DFT-PBEsol run on Y3Zn2CdIn6 in C2/m, No. 12 finished: longitudinal speed of sound in a polycrystal = 4.127 km/s, transverse speed of sound in a polycrystal = 2.422 km/s, elastic Debye temperature = 284.5 K
r2SCAN+rVV10 run on cubic strontium fluoride (110) on top of silica (100) (I-42d), fit 3 finished: shortest distance across = 1.61 Å